Simulation summary

PBEsol+DMFT predicts that cubic W5Mo3 in #229 has a largest screened d-shell local moment in the paramagnetic phase of 0.000 Bohr magnetons, a largest equal-time local magnetic moment of any d shell of 1.713 Bohr magnetons and a mass enhancement factor of 1.044.
PET-OMAD-S (machine-learned potential) gives monoclinic Zr4Mo4SiGe3 in #6 a V/N of 16.9 Å³/atom.
r²SCAN gives tetragonal FeCu5Ga2 in #123 a density of states at the Fermi energy of 0.37 per eV per atom.
r²SCAN predicts that tetragonal HfZn12 in #139 has an ε_2^inter(0.5 eV) of 55, an ε_2^inter(0.75 eV) of 41, an ε_2^inter(1 eV) of 32, an ε_2^inter(1.25 eV) of 27, an ε_2^inter(1.5 eV) of 28 and an ε_2^inter(2 eV) of 31.
r²SCAN gives cubic Cr3GaC in #221 a reflection dip wavelength λ_dip of 500 nm and a R at the reflectance dip of 46 %.
r2SCAN+U+rVV10 predicts that monoclinic Na2TlCrCl8 in #10 has an energy above hull (E_hull) of 39 meV per atom, a mass density of 3.38 g/cc and a spin-orbit-corrected formation energy per atom of -1.412 eV/atom.
rVV10 predicts that triclinic C12H8N2Se4 in #2 has a ΔH_f of 0.11 eV/atom.
r2SCAN+rVV10 gives rhombohedral MgSb2Te4 in #166 a BTE-calculated LTC along the a axis at room temperature using r2SCAN of 2.02 W/mK, a κ_ph(300 K) parallel to b from the Peierls–Boltzmann equation at the r²SCAN level of 2.02 W/mK, a c-axis κ_lat at room temperature from first-principles Boltzmann transport (r²SCAN) of 0.68 W/mK, a r2SCAN BTE mean free path Λ_50 at 50% thermal conductivity accumulation at room temperature of 14.0 nm, an isotropic average of the lattice thermal conductivity tensor at room temperature without isotopic disorder (phonon Boltzmann equation, r2SCAN meta-GGA) of 1.58 W/mK and a 4ph scattering rate Γ_4ph normalised by the total rate for heat-carrying modes at room temperature (BTE with r2SCAN force constants) of 9.4 %.
SOGGA11-X predicts that tetragonal CdInGaGeN4 in #82 (-2% axial strain in the [100] direction) has a theoretical minimum direct band gap of 3.616 eV.
r²SCAN predicts that the Mn 2p core level of tetragonal Ba5Y8Mn4O21 in #87 (reference: ferromagnetic MnP, in space group 62) has an initial-state contribution to the core-level shift of -1.58 eV.
r2SCAN+rVV10 gives rhombohedral K3CuTe2 in #167 an unsigned quadrupole coupling constant (QCC) of Cu of 46.5 MHz, a highest zero-field quadrupole resonance frequency of the Cu nuclei of 23.2 MHz, a main component V_zz of the EFG tensor at Te of 14.2 ×10²¹ V/m² and an asymmetry parameter of the electric field gradient at Te of 0.00.
r²SCAN predicts that TaVRu2Sb2 in Pm has a number of electrons in occupied 5d states per Ta atom of 3.9, a VBM-referenced center of mass of the occupied Ta 5d partial DOS of -2.28 eV, a number of electrons in occupied 3d states per V atom of 3.8, a VBM-referenced center of mass of the occupied V 3d partial DOS of -1.45 eV, a number of electrons in occupied 4d states per Ru atom of 7.5 and a VBM-referenced center of mass of the occupied Ru 4d partial DOS of -2.53 eV.
r2SCAN+rVV10 with HSE06 band edges predicts that a vacant As site in cubic SiAs4Se8 in #216 (remark: further charges may be stable) has a number of unpaired electrons (q = +1) of 0.00, a number of unpaired electrons (q = -1) of 0.00, a number of unpaired electrons (q = -2) of 1 and a number of unpaired electrons (q = -3) of 0.00.
PBEsol predicts that tetragonal Hf2Rh in #139 (in the unit cell of Ti2Rh) has a density of states within about 0.2 eV of the Fermi energy of 0.533 states/eV per atom and an average electron speed at the Fermi level of 4.537 10⁵ m/s.
r2SCAN+rVV10 gives MgAl2Te2Se2 in C2 a CBM effective mass of 0.36 m_0.
RPBE gives orthorhombic Ce4Ni3Pt in #25 (compare: mixture) a volume V from the Hammer–Hansen–Nørskov functional (RPBE) of 22.20 Å³/atom, an energy of formation E_f at the RPBE level of -0.518 eV/atom and a maximum local magnetic moment (RPBE) of 0.56 Bohr magnetons.